Calculated properties

ScGa(BO3)2 (R-3), holes | HSE06 with spin–orbit coupling | thermopower at 600 K for a doping level of 1e+18 cm⁻³ 836 μV/K | thermopower at 600 K for a doping level of 1e+19 cm⁻³ 637 μV/K | thermopower at 600 K for a doping level of 1e+20 cm⁻³ 440 μV/K | thermopower at 600 K for a doping level of 1e+21 cm⁻³ 246 μV/K
ordered SrHf0.5Zr0.5O3 (Fm-3m), electrons | r2SCAN with spin–orbit coupling | thermopower at 600 K for a doping level of 1e+18 cm⁻³ -605 μV/K | thermopower at 600 K for a doping level of 1e+19 cm⁻³ -408 μV/K | thermopower at 600 K for a doping level of 1e+20 cm⁻³ -222 μV/K | thermopower at 600 K for a doping level of 1e+21 cm⁻³ -88 μV/K
Y2Zr2O7 (Fd-3m), electrons | r2SCAN with spin–orbit coupling | thermopower at 600 K for a doping level of 1e+18 cm⁻³ -554 μV/K | thermopower at 600 K for a doping level of 1e+19 cm⁻³ -357 μV/K | thermopower at 600 K for a doping level of 1e+20 cm⁻³ -173 μV/K | thermopower at 600 K for a doping level of 1e+21 cm⁻³ -51 μV/K
Mo2Sb2O11 (R-3m), holes | r2SCAN with spin–orbit coupling | thermopower at 600 K for a doping level of 1e+18 cm⁻³ 812 μV/K | thermopower at 600 K for a doping level of 1e+19 cm⁻³ 614 μV/K | thermopower at 600 K for a doping level of 1e+20 cm⁻³ 417 μV/K | thermopower at 600 K for a doping level of 1e+21 cm⁻³ 224 μV/K
MgInAlS4 (I-4), electrons | HSE06 with spin–orbit coupling | thermopower at 600 K for a doping level of 1e+18 cm⁻³ -432 μV/K | thermopower at 600 K for a doping level of 1e+19 cm⁻³ -240 μV/K | thermopower at 600 K for a doping level of 1e+20 cm⁻³ -86 μV/K
Ba3Te2Se (Immm), holes | r2SCAN with spin–orbit coupling | thermopower at 600 K for a doping level of 1e+18 cm⁻³ 602 μV/K | thermopower at 600 K for a doping level of 1e+19 cm⁻³ 406 μV/K | thermopower at 600 K for a doping level of 1e+20 cm⁻³ 225 μV/K | thermopower at 600 K for a doping level of 1e+21 cm⁻³ 93 μV/K
BaGeF6 (R-3m), holes | r2SCAN with spin–orbit coupling | thermopower at 600 K for a doping level of 1e+18 cm⁻³ 751 μV/K | thermopower at 600 K for a doping level of 1e+19 cm⁻³ 552 μV/K | thermopower at 600 K for a doping level of 1e+20 cm⁻³ 355 μV/K | thermopower at 600 K for a doping level of 1e+21 cm⁻³ 168 μV/K
CaIn2F8 (C2/m), electrons | r2SCAN with spin–orbit coupling | thermopower at 600 K for a doping level of 1e+18 cm⁻³ -514 μV/K | thermopower at 600 K for a doping level of 1e+19 cm⁻³ -318 μV/K | thermopower at 600 K for a doping level of 1e+20 cm⁻³ -140 μV/K
MgPt(BO3)2 (R-3), holes | r2SCAN with spin–orbit coupling | thermopower at 600 K for a doping level of 1e+18 cm⁻³ 817 μV/K | thermopower at 600 K for a doping level of 1e+19 cm⁻³ 619 μV/K | thermopower at 600 K for a doping level of 1e+20 cm⁻³ 421 μV/K | thermopower at 600 K for a doping level of 1e+21 cm⁻³ 223 μV/K
Ba2SrO3 (P-3m1), electrons | HSE06 with spin–orbit coupling | thermopower at 600 K for a doping level of 1e+18 cm⁻³ -606 μV/K | thermopower at 600 K for a doping level of 1e+19 cm⁻³ -409 μV/K | thermopower at 600 K for a doping level of 1e+20 cm⁻³ -218 μV/K | thermopower at 600 K for a doping level of 1e+21 cm⁻³ -70 μV/K
Sr3Mo2N6 (Imm2), electrons | r2SCAN with spin–orbit coupling | thermopower at 600 K for a doping level of 1e+18 cm⁻³ -597 μV/K | thermopower at 600 K for a doping level of 1e+19 cm⁻³ -399 μV/K | thermopower at 600 K for a doping level of 1e+20 cm⁻³ -207 μV/K | thermopower at 600 K for a doping level of 1e+21 cm⁻³ -65 μV/K
CaIn2O4 (Cmcm), electrons | HSE06 with spin–orbit coupling | thermopower at 600 K for a doping level of 1e+18 cm⁻³ -415 μV/K | thermopower at 600 K for a doping level of 1e+19 cm⁻³ -224 μV/K | thermopower at 600 K for a doping level of 1e+20 cm⁻³ -75 μV/K
ZrRh3B (Pm-3m), electrons | HSE06 with spin–orbit coupling | thermopower at 600 K for a doping level of 1e+18 cm⁻³ -12 μV/K | thermopower at 600 K for a doping level of 1e+19 cm⁻³ -14 μV/K | thermopower at 600 K for a doping level of 1e+20 cm⁻³ -29 μV/K | thermopower at 600 K for a doping level of 1e+21 cm⁻³ -35 μV/K
CuInSeS (I212121), electrons | r2SCAN with spin–orbit coupling (remark: The undoped crystal's own electrons and holes change the coefficient by 10 μV/K or more up to 10¹⁸ per cm³ at 600 K and up to 10¹⁹ at 900 K, and the second set's often at heavier doping and lower temperature too. Those values hang on the gap, and on giving electrons and holes the same relaxation time. r2SCAN usually makes a gap too narrow. HSE06 gives these bands a gap of 0.97 eV) | thermopower at 600 K for a doping level of 1e+18 cm⁻³ -140 μV/K | thermopower at 600 K for a doping level of 1e+19 cm⁻³ -105 μV/K
C6H6KNaO7 (P-1), electrons | r2SCAN with spin–orbit coupling (remark: The electrons are so heavy that they may hop rather than move in bands, which the calculation assumes) | thermopower at 600 K for a doping level of 1e+18 cm⁻³ -759 μV/K | thermopower at 600 K for a doping level of 1e+19 cm⁻³ -561 μV/K | thermopower at 600 K for a doping level of 1e+20 cm⁻³ -362 μV/K | thermopower at 600 K for a doping level of 1e+21 cm⁻³ -164 μV/K
Ba5B4O10F2 (C2/c), holes | HSE06 with spin–orbit coupling (remark: The holes are so heavy that they may hop rather than move in bands, which the calculation assumes) | thermopower at 600 K for a doping level of 1e+18 cm⁻³ 736 μV/K | thermopower at 600 K for a doping level of 1e+19 cm⁻³ 538 μV/K | thermopower at 600 K for a doping level of 1e+20 cm⁻³ 339 μV/K | thermopower at 600 K for a doping level of 1e+21 cm⁻³ 142 μV/K